ordered GaSb0.5P0.5 (Pmc2_1, No. 26), at the lattice parameters of Ga2AsP / r2SCAN / elastic Debye temperature: 340.6 K